Calculations on an I-on-O antisite in DyBi2O4I in P4/mmm (Δμ at the growth limit of lowest defect ΔHf) with r²SCAN with HSE06 band edges yield a formation energy with Fermi level at valence band top (charge +1) of 3.54 eV and a formation energy with Fermi level at valence band top (charge 0) of 5.71 eV.